DFT results

DFT (PBE) gives Tl2MnF6 in P-3m1 a unit cell volume of 155.3 Å³ and a number of atoms in the cell of 9.

optB86b-vdW gives SrPdIn2 in Cmcm a unit cell volume (Z = 4) of 389.6 Å³.

PBE+U gives AgMnVO5 in Pmn21 a unit cell volume of 223.4 Å³, a number of formula units Z of 2 and a volume per atom of 13.96 Å³.

DFT (PBEsol) predicts that Ta10AgAu in C2/m has a unit cell volume of 418.8 Å³ and a number of atoms in the cell of 24.

DFT (PBE) predicts that Ga6InSb7 in R3m has a unit cell volume (hexagonal axes) of 1300 Å³ and a number of atoms in the cell of 42.

SevenNet-0 (machine-learned potential) gives BaSrIn2O5 in Cm a unit cell volume of 611.6 Å³ and a number of formula units Z of 4.

hybrid DFT (HSE06) gives YLu3W4N12 in C2 a unit cell volume of 606.2 Å³ and a number of atoms in the cell of 40.

DFT (r2SCAN) predicts that Ac2AsSe in R-3m has a unit cell volume (hexagonal axes, Z = 3) of 390.1 Å³ and a volume per atom of 32.51 Å³.

DFT (r2SCAN) predicts that BaMg2Sn in P4/nmm has a unit cell volume of 990.1 Å³ and a number of atoms in the cell of 32.

PET-OMAD-S (machine-learned potential) predicts that Cs3K3BrCl2I3 in Cm has a unit cell volume (Z = 2) of 1021 Å³.

PET-OMat-S (machine-learned potential) predicts that Ba2Cu2ZnO2Se2 in I4/mmm has a unit cell volume (Z = 2) of 342.4 Å³ and a volume per atom of 19.02 Å³.

DFT (r2SCAN) gives CoPdSb2 in P-3m1 a unit cell volume of 73.76 Å³ and a number of atoms in the cell of 4.

MACE-MPA-0 (machine-learned potential) predicts that thortveitite-type Sc2Ge2O7 in C2/m has a unit cell volume (Z = 2) of 282.8 Å³.

hybrid DFT (HSE06) predicts that Cu4Rh4(TeO4)(SO4)7 in Cm has a unit cell volume of 1305 Å³ and a number of formula units Z of 2.

DFT (r2SCAN) gives NaYSi2O6 in P21/c a unit cell volume of 531.6 Å³ and a number of formula units Z of 4.

PET-MAD-S 1.6 (machine-learned potential) predicts that Zr3C in R-3m has a unit cell volume (hexagonal axes, Z = 3) of 229.1 Å³.

DFT (r2SCAN) gives MgHfZr in I4mm a unit cell volume (6 atoms) of 138.1 Å³ and a volume per atom of 23.02 Å³.

PBE+U gives Ba2SrCr2O6 in I4/mmm a unit cell volume (22 atoms) of 335.1 Å³ and a volume per atom of 15.23 Å³.

DFT (r2SCAN) predicts that ZrPd3 in Pm-3m has a unit cell volume (Z = 1) of 63.92 Å³.

r2SCAN+rVV10 gives RbSrCl3 in Pnma a unit cell volume of 652.4 Å³ and a number of formula units Z of 4.

DFT (r2SCAN) predicts that NbFe2Rh3 in P4/mmm has a unit cell volume (12 atoms) of 168.5 Å³.

HSE03 predicts that Ni2CuIn5 in Imm2 has a unit cell volume of 321.1 Å³ and a number of atoms in the cell of 16.

DFT (PBEsol) predicts that SrSbO3 in C2/m has a unit cell volume of 285.3 Å³, a number of atoms in the cell of 20 and a volume per atom of 14.26 Å³.

PBE+D3(BJ) gives HfTiS2Se2 in Pm a unit cell volume of 127.5 Å³, a number of atoms in the cell of 6 and a volume per atom of 21.25 Å³.

optB88-vdW gives Sr2NCl (strontium nitride chloride) in R-3m a unit cell volume (hexagonal axes, Z = 3) of 276.2 Å³.

DFT (r2SCAN) gives Ag6SiO4(SO4) in I41/amd a unit cell volume (Z = 4) of 867.8 Å³.

DFT (PBEsol) predicts that Hf4RhPd in Cmmm has a unit cell volume (Z = 2) of 221.9 Å³.

DFT (PBE) predicts that WSi2 in Fm-3m has a unit cell volume (12 atoms) of 205.5 Å³.

DFT (PBEsol) gives Sc3RuCoAl4 in P-6 a unit cell volume (9 atoms) of 148.9 Å³.

r2SCAN+rVV10 gives InSbO3 in Pccn a unit cell volume of 1142 Å³ and a number of formula units Z of 16.

r2SCAN+rVV10 gives BeAl2Te4 in I-4 a unit cell volume (Z = 2) of 401.5 Å³.

DFT (r2SCAN) gives TiCoSi in Pnma a unit cell volume of 154.4 Å³ and a number of atoms in the cell of 12.